When Li2CaGeO4 in I-42m is calculated with r2SCAN+rVV10, the max. principal κ_L (300 K, BTE, r2SCAN) is 10.08 W m⁻¹ K⁻¹.

When Fe₂RbSe₃ in Cmcm (at 300 K) is calculated with r2SCAN+rVV10, the 100 × F_cubic/F_harmonic at classical thermal displacements is 21, the percentage of the inverse lifetime of heat-carrying phonons due to four-phonon collisions is 22 and the coherence contribution to lattice thermal conductivity in percent is 8.

We ran r2SCAN+U on UMgNaCl₆ in P3̄1c and found that its E_hull is 46 meV per atom and its density ρ is 3.40 g/cc.

We ran r2SCAN+rVV10 on SrSe₂ in I4/mcm (at 300 K) and found that its lattice thermal conductivity is 3.3 W m⁻¹ K⁻¹, its isotope-pure lattice thermal conductivity (LTC) is 3.3 W m⁻¹ K⁻¹, its lattice thermal conductivity κ_L for 100 nm grains is 2.6 W m⁻¹ K⁻¹, its lattice thermal diffusivity is 2.2 mm²/s, its constant-volume heat capacity is 1.46 MJ/(m³ K) and its anharmonic phonon line width in % of frequency (heat-capacity-weighted average) is 2.0.